Computed values

Calculations on Al3Cu2Sr2 in C2/m, #12 with r²SCAN yield a permittivity at 633 nm (ε1) of -3.5 and a permittivity at 633 nm (ε2) of 17.
With r²SCAN, we obtain for V2CrFe in Fm-3m a permittivity at 633 nm (ε1) of 4.1 and a permittivity at 633 nm (ε2) of 26.
With r²SCAN, we obtain for Pd4Mg3Si in I4/mmm, #139 a permittivity at 633 nm (ε1) of -7.5 and a permittivity at 633 nm (ε2) of 5.5.
Calculations on Rh2Y2O7 in Fd-3m, #227 with r²SCAN yield a permittivity at 633 nm (ε1) of 5.7 and a permittivity at 633 nm (ε2) of 0.37.
With r²SCAN, we obtain for α-Al3Ce in P63/mmc, #194 a permittivity at 633 nm (ε1) of -4.0 and a permittivity at 633 nm (ε2) of 24.
Calculations on Y5Ag2Bi in I4/mcm with r²SCAN yield a permittivity at 633 nm (ε1) of -3.6 and a permittivity at 633 nm (ε2) of 12.
Calculations on RhSc2As2 in P63/mmc, #194 with r²SCAN yield a permittivity at 633 nm (ε1) of 10 and a permittivity at 633 nm (ε2) of 13.
With r²SCAN, we obtain for BaSrMg2 in Fm-3m a permittivity at 633 nm (ε1) of -2.8 and a permittivity at 633 nm (ε2) of 13.
With r²SCAN, we obtain for ZnEuSi in P63/mmc, #194 a permittivity at 633 nm (ε1) of 3.8 and a permittivity at 633 nm (ε2) of 15.
Calculations on Rh9MoNb2 in P4/mmm, #123 with r²SCAN yield a permittivity at 633 nm (ε1) of 4.8 and a permittivity at 633 nm (ε2) of 52.
Calculations on AgPt3Sc4 in R-3m, #166 with r²SCAN yield a permittivity at 633 nm (ε1) of -5.4 and a permittivity at 633 nm (ε2) of 6.9.
Calculations on CaLaAgAl in F-43m with r²SCAN yield a permittivity at 633 nm (ε1) of -0.65 and a permittivity at 633 nm (ε2) of 20.
With r²SCAN, we obtain for Ga2Mo3TiC2 in P3m1, #156 a permittivity at 633 nm (ε1) of 5.4 and a permittivity at 633 nm (ε2) of 17.
With r²SCAN, we obtain for Al9Co2La in P6/mmm, #191 a permittivity at 633 nm (ε1) of -2.4 and a permittivity at 633 nm (ε2) of 33.
With r²SCAN, we obtain for Sn2AuPdLa in P21/m, #11 a permittivity at 633 nm (ε1) of -2.3 and a permittivity at 633 nm (ε2) of 18.
With r²SCAN, we obtain for Sr2PtAg3 in Cm a permittivity at 633 nm (ε1) of -2.9 and a permittivity at 633 nm (ε2) of 17.
Calculations on Sc2Pt4AlGe in Amm2 with r²SCAN yield a permittivity at 633 nm (ε1) of 8.3 and a permittivity at 633 nm (ε2) of 21.
Calculations on La6Sb3AsP2 in C2/m, #12 with r2SCAN+rVV10 yield a permittivity at 633 nm (ε1) of 7.3 and a permittivity at 633 nm (ε2) of 8.1.
Calculations on ordered Hf0.5Ti0.5Rh in Cmcm, #63 with r²SCAN yield a permittivity at 633 nm (ε1) of 0.11 and a permittivity at 633 nm (ε2) of 17.
With r2SCAN+rVV10, we obtain for Mg5LaSb4 in P-3m1, #164 a permittivity at 633 nm (ε1) of 13 and a permittivity at 633 nm (ε2) of 3.5.
With r2SCAN+rVV10, we obtain for Bi5GaSr2 in I4mm, #107 a permittivity at 633 nm (ε1) of -15 and a permittivity at 633 nm (ε2) of 21.
Calculations on Be2Ta3 in P4/mbm, #127 with r²SCAN yield a permittivity at 633 nm (ε1) of -3.2 and a permittivity at 633 nm (ε2) of 13.
Calculations on Ru5Ti4Mg in P4/mmm, #123 with r²SCAN yield a permittivity at 633 nm (ε1) of 22 and a permittivity at 633 nm (ε2) of 29.
With r²SCAN, we obtain for Ru3Nb in I4/mmm, #139 a permittivity at 633 nm (ε1) of -11 and a permittivity at 633 nm (ε2) of 35.
Calculations on Sn5As4S in I4/mmm with r²SCAN yield a permittivity at 633 nm (ε1) of -3.2 and a permittivity at 633 nm (ε2) of 43.
Calculations on AgSrBaGe in F-43m, #216 with r²SCAN yield a permittivity at 633 nm (ε1) of 4.0 and a permittivity at 633 nm (ε2) of 13.
With r²SCAN, we obtain for RbAu2Pb2 in C2/m a permittivity at 633 nm (ε1) of 1.0 and a permittivity at 633 nm (ε2) of 17.
With r2SCAN+rVV10, we obtain for YbZn2Sb2 in P-3m1 a permittivity at 633 nm (ε1) of 17 and a permittivity at 633 nm (ε2) of 6.8.
Calculations on RuZr3S6 in R-3, #148 with r²SCAN yield a permittivity at 633 nm (ε1) of 4.3 and a permittivity at 633 nm (ε2) of 7.2.
Calculations on Al4AuSrGe2 in R-3m, #166 with r²SCAN yield a permittivity at 633 nm (ε1) of 13 and a permittivity at 633 nm (ε2) of 11.
With r²SCAN, we obtain for NiB in P212121 a permittivity at 633 nm (ε1) of -0.04 and a permittivity at 633 nm (ε2) of 18.
With r²SCAN, we obtain for Zn2La4O in I4/mmm, #139 a permittivity at 633 nm (ε1) of -0.24 and a permittivity at 633 nm (ε2) of 21.